1. Ag3Mg5 (Amm2): PET-OMat-S (machine-learned potential) volume of the unit cell (16 atoms) 314.2 Å³, volume per atom 19.64 Å³
2. SrAuO2 (C2/m): rVV10 unit cell volume (Z = 4) 261.6 Å³, volume per atom 16.35 Å³
3. MoS3 (molybdenum trisulfide) (Imma): LDA unit cell volume 290.1 Å³, number of formula units Z 4
4. LaGaN2 (P4/nmm): r²SCAN cell volume V (8 atoms) 110.8 Å³
5. Cd4SSeTe2 (P-42m): LDA unit cell volume 236.5 Å³, number of formula units Z 1
6. La2VAgN (P4/mmm): r²SCAN conventional cell volume (Z = 1) 110.5 Å³, volume per atom 22.11 Å³
7. tetragonal molybdenum disilicide: LDA conventional cell volume 78.59 Å³, number of formula units Z 2
8. ZrTa2C3 (P-3m1): PBE conventional cell volume 70.47 Å³, number of formula units Z 1
9. Ge2ZrTiO6 (I4mm): r2SCAN+rVV10 unit cell volume 263.6 Å³, number of formula units Z 2, volume per atom 13.18 Å³
10. SnSiGe2 (P3m1): GFN1-xTB (tight binding) unit cell volume 103.0 Å³, number of formula units Z 1, volume per atom 25.75 Å³
11. ordered K0.5Li0.5TaO3 (Amm2): SevenNet-0 (machine-learned potential) unit-cell volume (20 atoms) 257.6 Å³
12. Sn (Cmcm): PET-OMAD-S (machine-learned potential) unit-cell volume (24 atoms) 903.2 Å³
13. ordered Hg0.5Zn0.5Te (P6_3mc): PET-OMat-S (machine-learned potential) unit cell volume 265.1 Å³, number of atoms in the cell 8
14. W3Ge2Si4 (Cm): LDA unit cell volume (18 atoms) 246.3 Å³
15. MnCo2Al (Fm-3m): AM05 unit-cell volume 177.3 Å³, number of formula units Z 4
16. chalcopyrite ZnGeSb2: r²SCAN unit cell volume (Z = 4) 455.4 Å³
17. Ca2LuReO6 (P2_1/c): r²SCAN unit cell volume 251.6 Å³, number of atoms in the cell 20
18. Ga4InP3As2 (Cm): PBEsol volume of the unit cell (20 atoms) 441.5 Å³
19. La2Y6Ag3Au (I4mm): r²SCAN unit cell volume 664.7 Å³, number of formula units Z 2
20. YNiC2 (Amm2): r2SCAN+rVV10 unit-cell volume (Z = 2) 96.08 Å³, volume per atom 12.01 Å³
21. Li2CuAl (R-3m): r2SCAN+rVV10 unit cell volume (hexagonal axes, 24 atoms) 328.3 Å³
22. YIn2BiSeS3 (Pm): r2SCAN+rVV10 unit cell volume 213.0 Å³, number of atoms in the cell 8, volume per atom 26.62 Å³
23. Li3AgH (Pm-3m): r²SCAN volume of the unit cell (5 atoms) 64.35 Å³
24. BaZrO2 (R3m): PET-MAD-S 1.6 (machine-learned potential) conventional cell volume (hexagonal axes) 240.7 Å³, number of formula units Z 3